First-principles data

wurtzite-derived orthorhombic ZnSnN2 (Pna2_1, #33) | DFT (r2SCAN) | net magnetic moment μ 0.00 μB per atom